| compound | space group | method | remark | magnetic moment [μB/formula unit] |
|---|---|---|---|---|
| CuSiPSe | R3m | r²SCAN+rVV10 | - | 0.00 |
| Ti$_{2}$ZnIn | P4/mmm | r²SCAN | - | 0.00 |
| La10Sn3As3 | P-62m | r²SCAN | - | 0.98 |
| La$_{2}$NiAlO$_{6}$ | R-3 | TASK | another spin order may be lower | 1.00 |
| Pd5B | P21/c | r²SCAN | - | 0.00 |
| AgZn$_{2}$GaS$_{4}$ | I-4 | r²SCAN | - | 0.00 |
| RbCrH$_{3}$ | P6$_{3}$/mmc | r²SCAN+rVV10 | - | 0.00 |
| NbOI2 | Pmn21 | r²SCAN+D4 | - | 0.00 |